Calculated properties

trigonal CuIr2O6 (P321, trigonal); r2SCAN+U; ρλ product along the least favorable axis 42.0 ×10⁻¹⁶ Ω m²; current spin polarization -24 %
trigonal FLi2O2Rh (P-3m1, trigonal); r²SCAN; calculated minimum vertical band gap 2.143 eV
orthorhombic AuK2P (Cmcm, orthorhombic), barium-for-gold substitution, at the allowed chemical potentials that minimize its formation energy; r2SCAN+rVV10 with HSE06 band edges; E_form (E_F at midgap) 1.79 eV
orthorhombic HgMgSe2 (Pmn21, orthorhombic); HSE06; calculated E_g 1.29 eV
C8H2Mn2O6 (R-3); r2SCAN+rVV10; calculated minimum direct band gap 1.73 eV
rhombohedral AlGaIn3N5 (R3m, rhombohedral), ε_biax = +3% in the (10-10) plane, all other strains zero; r²SCAN; E_strain 27.75 meV atom⁻¹; mean in-plane stress (negative in compression) 10.14 GPa
CmAs (Fm-3m); r2SCAN+rVV10; total moment μ_tot 7 μB per formula unit; magnetization 1.58 T; spin polarisation at the Fermi level 70 %
monoclinic As6Ge3S (P21/m, monoclinic); r2SCAN+rVV10; density 4.58 g/cm3; energy above the convex hull of competing phases 23 meV atom⁻¹; cohesive energy E_c 3.45 eV/atom